{"compound": "Li2BaMg2Ge2", "space_group": "R-3m", "system": "holes", "method": "r²SCAN + spin-orbit coupling", "remark": "The undoped crystal's own electrons and holes change the coefficient by 10 μV/K or more up to 10²⁰ per cm³ at 300 K, up to 10²⁰ at 600 K and up to 10²⁰ at 900 K, and the second set's often at heavier doping and lower temperature too. Those values, of which some even have their sign reversed, hang on the overlap, and on giving electrons and holes the same relaxation time. r2SCAN can close a real gap. HSE06 gives these bands no gap", "thermoelectric power at 300 K and a carrier density of 1e+18 cm⁻³ [uV/K]": -33, "thermoelectric power at 300 K and a carrier density of 1e+19 cm⁻³ [uV/K]": -29, "thermoelectric power at 300 K and a carrier density of 1e+20 cm⁻³ [uV/K]": 22, "thermoelectric power at 300 K and a carrier density of 1e+21 cm⁻³ [uV/K]": 22}
{"compound": "Sc₂GeO₅", "space_group": "C2/c, No. 15", "system": "conduction-band electrons", "method": "r²SCAN + spin-orbit coupling", "thermoelectric power at 300 K and a carrier density of 1e+18 cm⁻³ [uV/K]": -535, "thermoelectric power at 300 K and a carrier density of 1e+19 cm⁻³ [uV/K]": -343, "thermoelectric power at 300 K and a carrier density of 1e+20 cm⁻³ [uV/K]": -188, "thermoelectric power at 300 K and a carrier density of 1e+21 cm⁻³ [uV/K]": -94}
{"compound": "MgAl₂Se₄", "space_group": "R3̄m, No. 166", "system": "conduction-band electrons", "method": "r²SCAN + spin-orbit coupling", "thermoelectric power at 300 K and a carrier density of 1e+18 cm⁻³ [uV/K]": -299, "thermoelectric power at 300 K and a carrier density of 1e+19 cm⁻³ [uV/K]": -126, "thermoelectric power at 300 K and a carrier density of 1e+20 cm⁻³ [uV/K]": -87, "thermoelectric power at 300 K and a carrier density of 1e+21 cm⁻³ [uV/K]": -57}
{"compound": "La₃InO₆", "space_group": "Cmc2₁, No. 36", "system": "conduction-band electrons", "method": "HSE06 + spin-orbit coupling", "thermoelectric power at 300 K and a carrier density of 1e+18 cm⁻³ [uV/K]": -414, "thermoelectric power at 300 K and a carrier density of 1e+19 cm⁻³ [uV/K]": -223, "thermoelectric power at 300 K and a carrier density of 1e+20 cm⁻³ [uV/K]": -75}
{"compound": "Li₅NbO₅", "space_group": "C2/m, No. 12", "system": "conduction-band electrons", "method": "HSE06 + spin-orbit coupling", "thermoelectric power at 300 K and a carrier density of 1e+18 cm⁻³ [uV/K]": -609, "thermoelectric power at 300 K and a carrier density of 1e+19 cm⁻³ [uV/K]": -413, "thermoelectric power at 300 K and a carrier density of 1e+20 cm⁻³ [uV/K]": -231, "thermoelectric power at 300 K and a carrier density of 1e+21 cm⁻³ [uV/K]": -88}
{"compound": "Ba2AgSi3", "space_group": "Fddd", "system": "holes", "method": "HSE06 + spin-orbit coupling", "thermoelectric power at 300 K and a carrier density of 1e+18 cm⁻³ [uV/K]": 127, "thermoelectric power at 300 K and a carrier density of 1e+19 cm⁻³ [uV/K]": 364, "thermoelectric power at 300 K and a carrier density of 1e+20 cm⁻³ [uV/K]": 206, "thermoelectric power at 300 K and a carrier density of 1e+21 cm⁻³ [uV/K]": 47}
{"compound": "CuScHfS₄", "space_group": "Imma, No. 74", "system": "conduction-band electrons", "method": "r²SCAN + spin-orbit coupling", "remark": "The undoped crystal's own electrons and holes change the coefficient by 10 μV/K or more up to 10¹⁸ per cm³ at 300 K, up to 10¹⁹ at 600 K and up to 10¹⁹ at 900 K, and the second set's often at heavier doping and lower temperature too. Those values hang on the gap, and on giving electrons and holes the same relaxation time. r2SCAN usually makes a gap too narrow. HSE06 gives these bands a gap of 0.89 eV", "thermoelectric power at 300 K and a carrier density of 1e+18 cm⁻³ [uV/K]": -270, "thermoelectric power at 300 K and a carrier density of 1e+19 cm⁻³ [uV/K]": -125, "thermoelectric power at 300 K and a carrier density of 1e+20 cm⁻³ [uV/K]": -43}
{"compound": "GaTeCl", "space_group": "Pnnm, No. 58", "system": "valence-band holes", "method": "r²SCAN + spin-orbit coupling", "thermoelectric power at 300 K and a carrier density of 1e+18 cm⁻³ [uV/K]": 441, "thermoelectric power at 300 K and a carrier density of 1e+19 cm⁻³ [uV/K]": 250, "thermoelectric power at 300 K and a carrier density of 1e+20 cm⁻³ [uV/K]": 99, "thermoelectric power at 300 K and a carrier density of 1e+21 cm⁻³ [uV/K]": 41}